Simulation summary

Task: estimate the r²SCAN result for ordered Ge₀.₂₅Si₀.₇₅O₂ (space group Fmm2).
Answer: unit cell volume (48 atoms) 879.3 Å³